Calculated properties

Q: What does revPBE+D3 give for β′-CuZn?
A: The cell volume V (2 atoms) is 24.02 Å³.

Q: What does r²SCAN give for ScPt$_{2}$Cd (I-4m2)?
A: The unit-cell volume (8 atoms) is 136.2 Å³.

Task: estimate the r²SCAN result for MnCoGe (P63mc).
Answer: conventional cell volume (Z = 2) 76.98 Å³ and volume per atom 12.83 Å³

Task: estimate the r2SCAN+rVV10 result for CsRb$_{4}$SbTe (P4/mmm).
Answer: volume of the unit cell 324.3 Å³ and number of atoms in the cell 7

Task: estimate the r²SCAN result for CaAl$_{2}$Si$_{2}$O$_{7}$(OH)$_{2}$·H$_{2}$O (Pnma).
Answer: volume of the unit cell 673.4 Å³, number of formula units Z 4 and volume per atom 8.860 Å³

Q: What does PBEsol give for Ta$_{3}$MoC$_{4}$ (Pmmm)?
A: The unit cell volume is 86.05 Å³ and the number of atoms in the cell is 8.

Q: What does r2SCAN+rVV10 give for Na$_{2}$LiFeN$_{2}$ (Ibam)?
A: The unit cell volume (24 atoms) is 378.0 Å³.

Task: estimate the r2SCAN+rVV10 result for Au$_{4}$Mg$_{3}$In$_{5}$ (P-43m).
Answer: unit cell volume 267.8 Å³ and number of atoms in the cell 12

Q: What does r²SCAN give for TaW$_{2}$C$_{2}$ (R-3m)?
A: The unit cell volume (hexagonal axes) is 178.7 Å³, the number of formula units Z is 3 and the volume per atom is 11.91 Å³.

Q: What does PET-OMat-S (machine-learned potential) give for Hf$_{4}$PbSiAs$_{6}$ (I-42m)?
A: The unit cell volume (24 atoms) is 475.5 Å³.

Q: What does EAM (force field) give for CoAg3 (Cmmm)?
A: The volume of the unit cell (Z = 2) is 127.9 Å³.

Task: estimate the r2SCAN+rVV10 result for tetragonal lithium aluminum selenide (LiAlSe2) (P-4m2, No. 115).
Answer: unit cell volume (4 atoms) 90.32 Å³ and volume per atom 22.58 Å³